NiSn2 (space group Cmce) / DFT (r2SCAN) / energy above hull: 48 meV/atom / cohesive energy: 3.82 eV/atom / states at Fermi level: 0.39 per eV per atom / unenhanced Sommerfeld coefficient: 2.76 mJ/(mol K²) / density: 8.42 g/cm³ / formation energy with spin-orbit coupling: -0.087 eV/atom
Zr2RuPd (space group P4/mmm) / DFT (r2SCAN) / energy above hull: 62 meV/atom / cohesive energy: 6.08 eV/atom / states at Fermi level: 0.79 per eV per atom / unenhanced Sommerfeld coefficient: 7.48 mJ/(mol K²) / density: 9.02 g/cm³
BaSr2 (space group Cmcm) / DFT (r2SCAN) / energy above hull: 0.0 meV/atom / cohesive energy: 1.92 eV/atom / states at Fermi level: 0.51 per eV per atom / unenhanced Sommerfeld coefficient: 3.63 mJ/(mol K²) / density: 2.90 g/cm³
BaSrAg10 (space group Pmmm) / DFT (r2SCAN) / energy above hull: 0.0 meV/atom / cohesive energy: 2.88 eV/atom / states at Fermi level: 0.40 per eV per atom / unenhanced Sommerfeld coefficient: 11.3 mJ/(mol K²) / density: 8.15 g/cm³